{"compound": "Mg3PAs", "space_group": "Cmme", "method": "PET-MAD-S 1.6 (machine-learned potential)", "cell volume (20 atoms) [Å³]": 448.1}
{"compound": "CoNiZnZr", "space_group": "F-43m", "method": "HSE06", "cell volume (16 atoms) [Å³]": 218.7}
{"compound": "Ag5As4Cs5Zn", "space_group": "P2/m", "method": "r2SCAN+rVV10", "cell volume (Z = 1) [Å³]": 517.4}
{"compound": "rock salt BrRb", "space_group": "Fm-3m", "method": "optB88-vdW", "cell volume (8 atoms) [Å³]": 326.8}
{"compound": "NbRu5Si4", "space_group": "P4/mmm", "method": "r²SCAN", "cell volume [Å³]": 130.1, "number of formula units Z": 1}
{"compound": "Np4O11Sc4", "space_group": "Pm", "method": "r2SCAN+U", "cell volume [Å³]": 259.5, "number of atoms in the cell": 19}
{"compound": "NbO6Sr2Ti", "space_group": "P4/mmm", "method": "GGA-PBEsol", "cell volume [Å³]": 124.2, "number of atoms in the cell": 10}
{"compound": "MgSSeTe2Zn3", "space_group": "Pm", "method": "GGA-PBEsol", "cell volume [Å³]": 201.5, "number of formula units Z": 1}
{"compound": "Hg5S2Se3", "space_group": "I-4m2", "method": "GGA-PBE", "cell volume [Å³]": 584.1, "number of formula units Z": 2}
{"compound": "NaPZn", "space_group": "P2_13", "method": "HSEsol", "cell volume [Å³]": 247.1, "number of atoms in the cell": 12, "volume per atom [Å³]": 20.59}
{"compound": "SiZn2", "space_group": "R-3m", "method": "GGA-PBEsol", "cell volume (hexagonal axes, Z = 6) [Å³]": 284.2, "volume per atom [Å³]": 15.79}
{"compound": "O6SbSrTa", "space_group": "P-6c2", "method": "r²SCAN", "cell volume (Z = 2) [Å³]": 263.3}
{"compound": "Dy5Mo2O12", "space_group": "C2", "method": "r2SCAN+U", "cell volume (38 atoms) [Å³]": 500.5}
{"compound": "NiAs-type MnO", "space_group": "P6_3/mmc", "method": "r2SCAN+U", "cell volume (Z = 2) [Å³]": 44.08}
{"compound": "Ge3Lu5", "space_group": "P6_3/mcm", "method": "r²SCAN", "cell volume (16 atoms) [Å³]": 364.2}
{"compound": "AgGaMn2Te4", "space_group": "I-42m", "method": "SevenNet-l3i5 (machine-learned potential)", "cell volume [Å³]": 512.1, "number of atoms in the cell": 16, "volume per atom [Å³]": 32.01}
{"compound": "BeP2Si", "space_group": "Pmc2_1", "method": "r²SCAN", "cell volume [Å³]": 133.4, "number of atoms in the cell": 8, "volume per atom [Å³]": 16.68}
{"compound": "BaO6SrZr2", "space_group": "Imm2", "method": "r²SCAN", "cell volume (20 atoms) [Å³]": 288.5, "volume per atom [Å³]": 14.43}
{"compound": "As3P2SbSc3Y3", "space_group": "Cm", "method": "PET-MAD-S 1.6 (machine-learned potential)", "cell volume (Z = 2) [Å³]": 549.2}
{"compound": "As2HfTi2Zr", "space_group": "I4mm", "method": "r²SCAN", "cell volume [Å³]": 209.6, "number of formula units Z": 2}
{"compound": "CdGe2O4Zn", "space_group": "Imm2", "method": "rev-vdW-DF2", "cell volume [Å³]": 228.9, "number of formula units Z": 2, "volume per atom [Å³]": 14.30}
{"compound": "RbH2Cl8", "space_group": "C2/m", "method": "r2SCAN+rVV10", "cell volume [Å³]": 562.8, "number of formula units Z": 2}
{"compound": "Nb2Ru3Sn2", "space_group": "R3m", "method": "PET-OMat-S (machine-learned potential)", "cell volume (hexagonal axes) [Å³]": 375.7, "number of atoms in the cell": 21, "volume per atom [Å³]": 17.89}
{"compound": "BaSrSn2S4", "space_group": "P2/m", "method": "GGA-PBEsol", "cell volume [Å³]": 214.1, "number of formula units Z": 1}